compound  symmetry  method  result
ReKCl4F2  I4/mmm, tetragonal  GGA-PBEsol  volume of the conventional unit cell (Z = 2) 527.9 Å³
ScLaGeH  I4/mmm, tetragonal  GGA-PBEsol  volume of the conventional unit cell 305.3 Å³; number of formula units Z 4
copper titanium sulfide (Cu4TiS4)  I-42m, tetragonal  GGA-PBEsol  volume of the conventional unit cell 300.5 Å³; number of atoms in the cell 18
caesium tetrafluoroaluminate  I-4m2, tetragonal  r²SCAN  volume of the conventional unit cell (Z = 2) 229.3 Å³
NbPd6Cu intermetallic  Amm2, orthorhombic  PET-OMAD-S (machine-learned potential)  volume of the conventional unit cell 692.4 Å³; number of formula units Z 6
gallium aluminum arsenide (GaAl2As3)  I-4m2, tetragonal  GGA-PBEsol  volume of the conventional unit cell (12 atoms) 274.2 Å³
Ga3Al2P4Sb  R3m, rhombohedral  HSE  volume of the conventional unit cell (hexagonal axes) 660.0 Å³; number of atoms in the cell 30
B2 AuY  -  r²SCAN  volume of the conventional unit cell 46.07 Å³; number of atoms in the cell 2
Li2Bi intermetallic  Fd-3m, cubic  PET-OMat-S (machine-learned potential)  volume of the conventional unit cell 510.3 Å³; number of formula units Z 8
MgNi2Zn intermetallic  Fm-3m, cubic  LDA  volume of the conventional unit cell 188.2 Å³; number of formula units Z 4
gahnite (zinc aluminate)  -  rVV10  volume of the conventional unit cell 550.5 Å³; number of formula units Z 8
CrB2O4F  P3_2, trigonal  PBE+U  volume of the conventional unit cell (Z = 3) 219.4 Å³; volume per atom 9.140 Å³